compound & symmetry & functional & remark & result \\
\hline
TaNi$_{2}$B$_{4}$ & Immm & PET-OMat-S (machine-learned potential) & - & conventional cell volume (Z = 2) 122.0 Å³ \\
Hf$_{2}$NbO$_{6}$ & P-3m1 & SevenNet-l3i5 (machine-learned potential) & - & conventional cell volume (Z = 1) 97.54 Å³; volume per atom 10.84 Å³ \\
Au$_{2}$Sn & I4/mmm & r2SCAN meta-GGA & - & conventional cell volume 120.7 Å³; number of formula units Z 2; volume per atom 20.11 Å³ \\
AuCa6N3Br2 & P-3m1, trigonal & r2SCAN meta-GGA & - & conventional cell volume 243.6 Å³; number of atoms in the cell 12 \\
VAl & R-3m & PET-MAD-S 1.6 (machine-learned potential) & - & conventional cell volume (hexagonal axes, Z = 3) 84.43 Å³; volume per atom 14.07 Å³ \\
MnPt$_{3}$O$_{8}$ & R-3m & r2SCAN+rVV10 & not the ground state & conventional cell volume (hexagonal axes) 413.0 Å³; number of atoms in the cell 36; volume per atom 11.47 Å³ \\
Ga4Al5BiSb6As2 & P1 & r2SCANh & - & conventional cell volume 498.6 Å³; number of atoms in the cell 18 \\
RbKLu$_{2}$S$_{4}$ & C2/m & PET-OMat-S (machine-learned potential) & - & conventional cell volume 412.9 Å³; number of formula units Z 2 \\
MgZrPt$_{2}$Bi$_{2}$ & I-42d & r2SCAN meta-GGA & - & conventional cell volume 547.9 Å³; number of atoms in the cell 24 \\
Ti$_{4}$PAsBiSb & P2/m & GGA-PBEsol & - & conventional cell volume 149.2 Å³; number of formula units Z 1 \\
Gd$_{2}$CdP$_{2}$ & Cmc2$_{1}$ & PBE+U & - & conventional cell volume (Z = 4) 457.2 Å³ \\
Na4CoO4F & C2/m & r2SCAN meta-GGA & - & conventional cell volume 523.6 Å³; number of formula units Z 4; volume per atom 13.09 Å³ \\
BeZn$_{2}$CdSeTe$_{3}$ & Pm & HSE06 hybrid DFT & - & conventional cell volume (Z = 1) 217.8 Å³ \\
In$_{2}$SiO$_{5}$ & P-1 & r2SCAN meta-GGA & - & conventional cell volume (32 atoms) 392.6 Å³; volume per atom 12.27 Å³ \\
GeF$_{4}$ & I-43m & r2SCAN+D3(BJ) & doubtful: two programs disagree under rVV10 & conventional cell volume (Z = 2) 151.2 Å³ \\
HfZrCS & P-6m2 & HSE06 hybrid DFT & - & conventional cell volume (Z = 2) 120.2 Å³; volume per atom 15.03 Å³ \\
Zr$_{3}$NbCN$_{3}$ & Amm2 & DFT-LDA & - & conventional cell volume (16 atoms) 184.6 Å³; volume per atom 11.53 Å³ \\
Ho$_{2}$NiSb$_{4}$ & P-4m2 & r2SCAN+rVV10 & - & conventional cell volume 169.2 Å³; number of atoms in the cell 7; volume per atom 24.17 Å³ \\
Pb$_{4}$SSe$_{2}$Te & Cmmm & DFT-LDA & - & conventional cell volume 441.1 Å³; number of formula units Z 2 \\
pyrochlore Bi2Sn2O7 & Fd-3m & SevenNet-l3i5 (machine-learned potential) & - & conventional cell volume 1240 Å³; number of atoms in the cell 88 \\
SnSi$_{2}$O$_{6}$ & C222 & r2SCAN+SOC & - & conventional cell volume (Z = 2) 290.1 Å³ \\
Hf$_{2}$NbMo$_{2}$C$_{5}$ & I4/mmm & GGA-PBE & - & conventional cell volume 227.6 Å³; number of formula units Z 2 \\
BaNb$_{3}$O$_{8}$ & C2/m & BEEF-vdW & - & conventional cell volume (24 atoms) 437.3 Å³; volume per atom 18.22 Å³ \\
Cs2PdSe8 & I41/acd & r2SCAN+D3 & - & conventional cell volume 2917 Å³; number of formula units Z 8; volume per atom 33.15 Å³ \\
LaPdGa$_{2}$Si & Imm2 & GGA-PBEsol & - & conventional cell volume 184.8 Å³; number of atoms in the cell 10 \\
In$_{2}$GaP$_{3}$ & Cmc2$_{1}$ & GGA-PBEsol & - & conventional cell volume 566.2 Å³; number of formula units Z 4; volume per atom 23.59 Å³ \\
Ca$_{2}$VN$_{3}$ & C2/c & r2SCAN meta-GGA & - & conventional cell volume (24 atoms) 341.4 Å³; volume per atom 14.22 Å³ \\
CdHgSbF & P-6m2 & PBE+D3(BJ) & - & conventional cell volume (4 atoms) 107.3 Å³ \\
Ba$_{2}$RuTaO$_{6}$ & P4/mmm & GGA-PBE & - & conventional cell volume 136.5 Å³; number of atoms in the cell 10 \\
Ag$_{2}$Cu$_{2}$Zn & R-3m & GGA-PBEsol & - & conventional cell volume (hexagonal axes) 210.9 Å³; number of formula units Z 3 \\
Hg$_{2}$SSe & P3m1 & GGA-PBE & - & conventional cell volume 115.6 Å³; number of formula units Z 1 \\
CoTi$_{2}$WN$_{5}$ & P3m1 & r2SCAN meta-GGA & - & conventional cell volume 94.41 Å³; number of formula units Z 1 \\